| crystal | symmetry | functional | calculated minimum direct band gap [eV] |
|---|---|---|---|
| Mg4Te3S | Cm | DD-r2SCANH | 3.482 |